When BiAlB<sub>2</sub>O<sub>6</sub> [C2] is calculated with r2SCAN meta-GGA, the unit cell volume is 269.6 Å³ and the number of atoms in the cell is 20.
When IrMo<sub>3</sub> [Pm-3n] is calculated with HSE06 hybrid DFT, the unit cell volume (8 atoms) is 120.7 Å³.